Compound  Symmetry  Theory  Result
TcCd8Zn7Si16P32  C2  r²SCAN  unit cell volume 2565 Å³; number of formula units Z 2
Pb₄H₆Cl₁₀Si₄  P1̄  r2SCAN+D3(BJ)  unit cell volume (24 atoms) 614.6 Å³; volume per atom 25.61 Å³
cubic Laves phase LaAl₂  Fd3̄m  PET-OMat-S (machine-learned potential)  volume of the conventional unit cell 542.0 Å³; number of formula units Z 8; volume per atom 22.58 Å³
Hf₂S  P3̄m1  PET-OMAD-S (machine-learned potential)  cell volume V 56.43 Å³; number of atoms in the cell 3